Within HSE, InGa4As5 (010) in No. 8 (thickness t = 8.1 Å) is found to have a surface electron affinity (EA) of 3.71 eV. Nb3AlC2 in No. 194 was studied in r²SCAN, where its minimum site-exchange energy of two unlike atoms equals 3.25 eV. Within GGA-PBEsol, beta-Si3N4 ([0001]–[11-20] shear strain: +3.38%) is found to have a strain energy of 3.601 meV/atom and a shear component of the stress tensor of 3.259 GPa. Within HSE, FrTlCl2 in No. 166 is found to have a calculated energy band gap of 4.20 eV.